LaRu2GeAs (I4mm) by DFT-r2SCAN → reflectance dip wavelength 400 nm, reflectance at the dip 38 %
hexagonal La2IrGe3 (P6/mmm) by DFT-r2SCAN → reflectance dip wavelength 420 nm, reflectance at the dip 41 %
hexagonal FrNbTe3 (P6_3mc) by r2SCAN+rVV10 → reflectance dip wavelength 510 nm, reflectance at the dip 23 %
orthorhombic Sr3Al11 (Immm) by DFT-r2SCAN → reflectance dip wavelength 670 nm, reflectance at the dip 61 %